Simulation summary

## tetragonal CdNiPtTi (space group I-4m2, tetragonal)
BEEF-vdW results
cell volume: 125.2 Å³
number of atoms in the cell: 8
volume per atom: 15.64 Å³

## α-cristobalite silica
PBE results
cell volume: 183.4 Å³
number of formula units Z: 4
volume per atom: 15.28 Å³

## hcp Ir (space group P63/mmc)
GFN1-xTB (tight binding) results
cell volume: 30.85 Å³
number of atoms in the cell: 2

## Ca2Zn2As3 (space group C2/m)
r2SCAN results
cell volume (Z = 4): 607.6 Å³
volume per atom: 21.70 Å³

## tetragonal Ga3Co4Fe (space group P4/mmm, tetragonal)
r2SCAN results
cell volume (Z = 1): 93.12 Å³

## NaCaBi (space group F-43m)
LDA results
cell volume: 392.2 Å³
number of atoms in the cell: 12
volume per atom: 32.68 Å³

## Sm2Zr2O5SeS (space group C2/m)
r2SCAN results
cell volume (Z = 4): 770.9 Å³

## monoclinic antimony pentaselenide (Sb2Se5) (space group C2/c, monoclinic)
MACE-MPA-0 (machine-learned potential) results
cell volume: 831.9 Å³
number of atoms in the cell: 28

## monoclinic Pd4Sr3BaTe4 (space group C2, monoclinic)
PBEsol results
cell volume: 644.6 Å³
number of atoms in the cell: 24

## cubic PtFe3 (space group Fm-3m, cubic)
r2SCAN results
cell volume (Z = 4): 207.5 Å³

## KNaLi2Be4P4 (space group C2/m)
r2SCAN results
cell volume (24 atoms): 395.8 Å³

## orthorhombic lithium niobate (LiNbO3) (space group Pnma, orthorhombic)
PBEsol results
cell volume: 209.2 Å³
number of atoms in the cell: 20